ZrAuCu (space group P-6m2), Cd substituting for Cu, 1 in 12 by SOGGA11 (remark: doubtful: it includes the strain energy of another functional's geometry) → ΔE_sub 0.16 eV
Ag₁₇Al₄PdZn₂ (space group I4mm) by r2SCAN meta-GGA → a 5.658 angstrom, cell length c 24.67 angstrom
F₆SnW (space group C2/c) by r²SCAN+U → formation energy relative to the convex hull 0.0 meV per atom, ρ 5.50 g/cc
rhombohedral MgAl₂Se₄(0001)/tetragonal manganese(II) fluoride (100) junction by r²SCAN+rVV10 with HSE06 band edges → VBM of the film relative to the substrate 1.86 eV, CBM of the film relative to the substrate -1.00 eV
GeLaNi (space group P6̄m2) by r2SCAN meta-GGA → rigidity modulus 25.9 GPa, modulus of elasticity 71.0 GPa, Poisson's ratio ν 0.37, ρ 7.03 g/cc, bulk modulus B 91.4 GPa, universal anisotropy index A^U 0.33
ordered Ta₀.₂Nb₀.₈Ir (space group P4/mmm) by r2SCAN meta-GGA → real part of the relative permittivity at 633 nm 15, imaginary part of the dielectric constant at a wavelength of 633 nm 22
2H-CuO₂Y (space group P6₃/mmc) by HSE06 hybrid DFT → calculated smallest direct band-gap energy E_g,dir 4.06 eV
AgHfZn₄ (space group P6/mmm) by PET-OMAD-S (machine-learned potential) → bulk elastic modulus 104 GPa
HfZr2C3 (space group P-3m1) by r2SCAN meta-GGA → Hf c-axis RMS displacement at 298 K 0.047 angstrom, √⟨u_⊥c²⟩ of Hf at 298 K 0.048 angstrom, Zr c-axis RMS displacement at 298 K 0.048 angstrom, √⟨u_⊥c²⟩ of Zr at 298 K 0.048 angstrom, C c-axis RMS displacement at 298 K 0.059 angstrom, √⟨u_⊥c²⟩ of C at 298 K 0.059 angstrom
gallia, Fe hopping between interstitial positions, β-phase, 3+ charge state, unpaired electrons: 5 by RPA+ on r²SCAN's orbitals (remark: this method missed its lab check) → energy barrier to migration along [0 1 0] 0.68 eV
Fe2RhGe (space group F-43m) by r2SCAN meta-GGA → imaginary part of the interband dielectric function at 3 eV 16, imaginary part of the interband dielectric function at 5 eV 9.6
La₃N₆TaY₂ (space group C2/m) by r2SCAN meta-GGA → stiffness coefficient c44 104 GPa, stiffness coefficient c55 108 GPa, stiffness coefficient c66 101 GPa, stiffness coefficient c15 -4.3 GPa, stiffness coefficient c25 3.0 GPa, stiffness coefficient c35 0.9 GPa